First-principles data

Q: What does r2SCAN+rVV10 with HSE06 band edges give for a V(H) center in orthorhombic C8H6Cl2O4 (Pnma) (defect on 8d at 0.05, 0.53, 0.73, atomic chemical potentials from the phases the material would decompose to) (remark: further charges may be stable)?
A: The formation energy with Fermi level in mid gap is -0.05 eV.

Q: What does r2SCAN with HSE06 band edges give for a K(i) center in rhombohedral AlLiK2H6 (R-3m) (atomic chemical potentials pinned by the products of host decomposition)?
A: The formation energy with Fermi level in mid gap is 2.32 eV.

Task: estimate the r2SCAN with HSE06 band edges result for a V(S) center in tetragonal AlHg2AgS4 (I-42m) (optimal growth conditions for forming the defect) (remark: further charges may be stable).
Answer: formation energy with Fermi level in mid gap 1.27 eV

Q: What does r2SCAN+rVV10 with HSE06 band edges give for a V(Se) center in triclinic InSe3 (P1) (1a site (0.98, 0.73, 0.35), most favorable growth conditions for the defect) (remark: further charges may be stable)?
A: The formation energy with Fermi level in mid gap is 0.51 eV.

Task: estimate the r2SCAN with HSE06 band edges result for Al on Mg's site in Mg3V2O8 (R-3m) (in the growth that favours it most) (remark: further charges may be stable).
Answer: formation energy with Fermi level in mid gap 0.12 eV

Task: estimate the r2SCAN with HSE06 band edges result for a Ba(K) center in monoclinic Ag4K2S3 (C2/m) (most favourable growth environment for this defect, position 4i, (x, y, z) = (0.17, 0, 0.34)).
Answer: formation energy with Fermi level in mid gap 0.61 eV

Task: estimate the r2SCAN with HSE06 band edges result for N on O's site in cubic Y2O3 (Ia-3) (in the growth that favours it most).
Answer: formation energy with Fermi level in mid gap 1.69 eV

Task: estimate the r2SCAN with HSE06 band edges result for a B(Sn) center in orthorhombic Ca2Sn (dicalcium stannide) (Pnma) (optimal growth conditions for forming the defect).
Answer: formation energy with Fermi level in mid gap 1.89 eV

Task: estimate the r2SCAN with HSE06 band edges result for a Zr(La) center in rhombohedral LaBa2SbO6 (R-3) (optimal growth conditions for forming the defect) (remark: further charges may be stable).
Answer: formation energy with Fermi level in mid gap 0.23 eV

Task: estimate the r2SCAN with HSE06 band edges result for a V(S) center in rhombohedral AgBiS2 (silver bismuth sulfide) (R-3m) (optimal growth conditions for forming the defect) (remark: further charges may be stable).
Answer: formation energy with Fermi level in mid gap 1.25 eV

Task: estimate the r2SCAN+rVV10 with HSE06 band edges result for a S(O) center in monoclinic C15H12Br2N2O3 (Cc) (Wyckoff 4a, (x, y, z) = (0.46, 0.21, 0.63), μi fixed by the compound's decomposition products).
Answer: formation energy with Fermi level in mid gap 0.10 eV

Task: estimate the r2SCAN with HSE06 band edges result for a Li(i) center in cubic Mg3As2 (magnesium arsenide) (Ia-3) (optimal growth conditions for forming the defect).
Answer: formation energy with Fermi level in mid gap -0.45 eV